CHGNet 0.3.0 (machine-learned potential) predicts that Y2Co2O3S3 in P-4m2 has a unit cell volume (Z = 1) of 162.9 Å³ and a volume per atom of 16.29 Å³.
MACE-MPA-0 (machine-learned potential) predicts that TlSbS3 in Pnma has a conventional cell volume of 508.3 Å³, a number of formula units Z of 4 and a volume per atom of 25.41 Å³.
HSE06 predicts that Ba7Al3O2 in Cmmm has a volume of the conventional unit cell (24 atoms) of 780.7 Å³.
TM gives B19 VPt (remark: doubtful: the cell isn't fully relaxed) a cell volume (4 atoms) of 55.68 Å³.
SevenNet-0 (machine-learned potential) predicts that SnSi3O8 in P-4m2 has a cell volume V (12 atoms) of 237.9 Å³.
GGA-PBEsol gives ordered ZnS0.5Se0.5 in I-42d a unit cell volume of 330.6 Å³, a number of atoms in the cell of 16 and a volume per atom of 20.66 Å³.
CHGNet 0.3.0+D3(BJ) (machine-learned potential) predicts that 1T-SnSe2 in P-3m1 has a unit cell volume of 73.82 Å³ and a number of formula units Z of 1.
r2SCAN+D4 gives ZrCl2 in C2/m a cell volume of 854.3 Å³ and a number of atoms in the cell of 36.